At the r²SCAN+U+rVV10 level, KSrCrBr6 (space group No. 163) shows a magnetic moment of 0.33 Bohr magnetons per atom.

According to HSE06+D3(BJ), a substitutional Sb impurity at the vanadium site in MoVSe2Te2 (space group No. 187) (site fraction 1/4) has a net magnetic moment of the simulation cell (spin only) of 3.792 Bohr magnetons and a maximum atom-resolved spin moment of 1.551 Bohr magnetons.

At the DFT-r2SCAN level, Ca2Pt2InGe3 (space group Cm) shows a germanium 4s occupation number per atom of 1.6, a centre of gravity of the occupied Ge 4s states with respect to the Fermi energy of -8.68 eV, a germanium 4p occupation number per atom of 3.0 and a centre of gravity of the occupied Ge 4p states with respect to the Fermi energy of -3.44 eV.

According to r²SCAN+rVV10, Na2CaSnAs2 (space group No. 26) has a formation energy relative to the convex hull of 37 meV/atom, an E_coh of 3.05 eV atom⁻¹, a D_calc of 3.90 g cm⁻³ and a formation enthalpy with spin-orbit coupling of -0.707 eV atom⁻¹.

At the r²SCAN+rVV10 level, wolframite-type MgWO4 (space group No. 13) shows a formation energy per atom of -2.70 eV atom⁻¹. In the lab, MgWO4 (P2/c) shows a formation enthalpy of -366.3 kcal/mol (298 K).

At the r²SCAN+U level, Mn3TiO8 (space group No. 186) shows a root-mean-square displacement of Mn along one axis at 298 K of 0.057 Å, a root-mean-square displacement of Ti along one axis at 298 K of 0.064 Å and a root-mean-square displacement of O along one axis at 298 K of 0.068 Å.

According to DFT-r2SCAN, Co3Al3Si4 (space group No. 229) has a DOS within ~0.4 eV of E_F of 0.273 states/eV per atom.

At the DFT-HSE06 level, cubic perovskite SrSnO3 shows a computed bandgap of 3.15 eV. As measured, SrSnO3 (Pnma) has a band gap of 3.93 eV.